When orthorhombic Sr2CuSbP in Cmc21, no. 36 is calculated with r2SCAN+rVV10, the average interband ε₂ between 800 and 2500 nm is 5.9.
When the (10-12) surface of KIr2O6 in P-31m is calculated with DFT-r2SCAN, the electron work function is 5.26 eV.
When orthorhombic RbLiNpS3 in Cmcm, no. 63 is calculated with r2SCAN+rVV10, the effective electron mass in the a direction is 5.0 m_e and the electron m* (∥ c) is 14 m_e.
When orthorhombic Sr2Zn3Al5 in Ibam, no. 72 is calculated with DFT-r2SCAN, the n(Zn 3d) per atom summed over filled states is 9.9, the occupied Zn 3d band center relative to the Fermi level is -7.51 eV, the n(Al 3p) per atom summed over filled states is 2.8 and the occupied Al 3p band center relative to the Fermi level is -2.64 eV.
We ran DFT-r2SCAN on trigonal BaZrTeO6 in P-31c, no. 163 (at T = 300 K) and found that its frequency ω at which the normalized cumulative κL reaches 50% is 59 cm⁻¹ and its frequency ω at which the normalized cumulative κL reaches 90% is 224 cm⁻¹.
When Y3BiSe6 in Cmc21 is calculated with r2SCAN+rVV10, the shortest Bi–Se distance is 2.74 Å and the shortest Y–Se distance is 2.85 Å.
We ran r2SCAN+rVV10 on the Mössbauer signal from 119Sn nuclei in rhombohedral Sn2SeS in R-3m, no. 166 and found that its Sn isomer shift δ (vs. CaSnO3 or SnO2) is 3.75 mm/s, its QS(Sn) is 0.02 mm/s and its electric field gradient asymmetry η at the tin nucleus is 0.00.
When O_N in orthorhombic Ba4B2ON4 in Cmce, no. 64 is calculated with DFT-HSE06 (remark: further charges may be stable), the (+/-) transition level above the valence band is 3.28 eV and the (+/-) transition level below the conduction band is 0.73 eV.
We ran DFT-r2SCAN on Mg2Pt3Ge in R-3m and found that its cell volume per atom is 16.6 A^3/atom.
We ran DFT-r2SCAN on Mo3Mn8Ru in P3m1 and found that its electronic density of states at the Fermi level N(EF) is 0.87 per eV per atom.
We ran r2SCAN+rVV10 on LiAlP2S6 in C2/c and found that its C46 is -2.1 GPa.
We ran DFT-PBEsol on the (010) surface of Sc3InGaN5 in Imm2 (4.5 Å film) and found that its calculated smallest direct gap is 1.160 eV.
When monoclinic PdTeI6 in C2/m, no. 12 is calculated with r2SCAN+rVV10, the normalized first moment of the occupied I 5p projected density of states about the VBM is -2.08 eV.
When tetragonal ScRhPtIn in I-4m2, no. 119 is calculated with DFT-r2SCAN, the Vzz at the Sc nucleus is -0.87 ×10²¹ V/m², the electric field gradient asymmetry η at the scandium nucleus is 0.00, the magnitude of CQ(Sc) is 4.61 MHz, the highest zero-field quadrupole resonance frequency of the Sc nuclei is 0.988 MHz and the electric field gradient asymmetry η at the rhodium nucleus is 0.00.
When Na2SrCl4 in Cmc21 is calculated with DFT-r2SCAN, the net spin moment is 0.00 μB per atom.
We ran a hydrogen-like model (on r2SCAN+rVV10's band mass) on C_Sb in CuAu-ordered InGaSb2 in P-4m2, no. 115 (remark: a hydrogen-like estimate) and found that its C defect level depth (deepest level) is 0.02 eV and its carbon acceptor ionization energy is 0.02 eV.
We ran r2SCAN+rVV10 on K6SnBr8 in R-3 (remark: without LO-TO splitting) and found that its highest optical phonon frequency at Γ is 140 cm⁻¹.
We ran DFT-r2SCAN on tetragonal Ca2AgAu4Al3 in P-4m2, no. 115 and found that its shortest Au–Al distance is 2.47 Å, its shortest Ag–Au distance is 2.71 Å and its shortest Ca–Au distance is 3.28 Å.
When trigonal Pb2Cd3SnTe6 in P3m1, no. 156 is calculated with DFT-r2SCAN, the density ρ is 7.317 g cm⁻³, the mean nearest-neighbor separation is 3.123 Å, the a is 4.440 Å, the lattice parameter c is 21.75 Å and the mean bond length between the Te site and its 6 nearest neighbours is 3.141 Å.
We ran DFT-r2SCAN on cubic Cs2LiY(BH4)6 in Fm-3, no. 202 and found that its Vzz at the Cs nucleus is 0.00 ×10²¹ V/m², its Vzz at the Li nucleus is 0.00 ×10²¹ V/m², its Vzz at the Y nucleus is 0.00 ×10²¹ V/m², its Vzz at the B nucleus is -0.69 ×10²¹ V/m², its electric field gradient asymmetry η at the boron nucleus is 0.98 and its magnitude of CQ(B) is 0.676 MHz.
When trigonal Ni3P2Se8 in P-3m1, no. 164 is calculated with r2SCAN+rVV10, the calculated lowest direct bandgap is 0.66 eV.
When Im-3m Nb(111)/P63/mmc NbSe2(0001) is calculated with r2SCAN+rVV10, the work of separation (WoS) is 2.37 J m-2, the shortest interatomic distance across the interface is 2.53 Å and the Φ(Nb) − Φ(NbSe2) is -1.93 eV.
We ran DFT-r2SCAN on tetragonal RuIn3 in P42/mnm, no. 136 and found that its n(Ru 4d) per atom summed over filled states is 7.5, its normalized first moment of the occupied Ru 4d projected density of states about the VBM is -1.95 eV, its n(In 5s) per atom summed over filled states is 1.1, its normalized first moment of the occupied In 5s projected density of states about the VBM is -5.33 eV, its n(In 5p) per atom summed over filled states is 1.8 and its normalized first moment of the occupied In 5p projected density of states about the VBM is -3.13 eV.
When V_Ta⁰ in monoclinic TaS3 in C2/m, no. 12 (4i site at (0.15, 0, 0.45), Ta-rich conditions) is calculated with r2SCAN+rVV10, the formation energy before relaxation is 5.76 eV and the change in net magnetic moment is 0.0 μ_B.
We ran DFT-r2SCAN on YbNi2Si2 in I4/mmm and found that its unscreened plasma energy of the conduction electrons is 4.03 eV, its unscreened plasma energy (minimum over polarisation directions) is 3.60 eV, its localised surface plasmon Q factor (−ε1/ε2) for 633 nm light is 0.59, its solar absorptivity of the opaque material is 38 %, its T_lum (film thickness 10 nm) is 44 % and its average interband ε₂ between 800 and 2500 nm is 37.
We ran r2SCAN+rVV10 shifted to the HSE06 gap on triclinic C12H16O3 in P-1, no. 2 and found that its E_onset (direct absorption, α = 1/μm) is 3.79 eV, its calculated absorption edge offset above Eg is 0.01 eV, its E_onset (direct absorption, α = 10/μm) is 3.80 eV, its α_direct at λ = 589 nm is 0.00 per μm and its theoretical maximum power conversion efficiency of a 0.5 μm thick solar cell from direct absorption is 0.3 %.
When α-MnAs in P63/mmc, no. 194 is calculated with r2SCAN with spin–orbit coupling, the magnetocrystalline anisotropy constant is -0.47 MJ/m³, the anisotropy energy E_ani is -0.10 meV per magnetic atom and the spin part of the magnetisation is 1.23 T. Measurements on it find a magnetic anisotropy constant of -0.575 MJ/m³ (single crystal, uniaxial K1, hard axis parallel to c, torque and magnetization measurements) and a saturation magnetisation of 1.09 T (0 K).
When Ti2Pt2C in P-3m1 is calculated with DFT-r2SCAN, the density ρ is 12.25 g cm⁻³, the formation energy ΔEcp relative to the most competing phases is 155 meV per atom, the cohesion energy is 6.50 eV per atom and the N(EF) is 0.57 per eV per atom.
We ran r2SCAN+rVV10 with HSE06 band edges on Re_Mo in bulk Janus 2H-MoSeS and found that its (+/0) donor level above the valence band is 0.96 eV, its donor ionization energy (+/0) is 0.40 eV, its acceptor ionization energy (0/-) is 1.35 eV and its (0/-) acceptor level below the conduction band is 0.01 eV.
When orthorhombic PdPtCuGa in Pmmm, no. 47 is calculated with DFT-r2SCAN, the C11 is 244 GPa, the C12 is 166 GPa, the C13 is 155 GPa, the C22 is 281 GPa, the C23 is 144 GPa and the C33 is 275 GPa.
When monoclinic Tl2PuGeSe4 in P2/m, no. 10 is calculated with r2SCAN+rVV10, the formation enthalpy is -0.82 eV per atom.
We ran DFT-r2SCAN on barite-type RbClO4 and found that its density of states effective mass for electrons is 0.57 m_e, its effective density of states in the conduction band at room temperature is 1.1e+19 per cm³, its energy difference between the first and second conduction bands is 1.06 eV, its mh is 21 m_e, its hole density-of-states effective mass is 23 m_e and its valence band effective density of states Nv at room temperature is 2.8e+21 per cm³.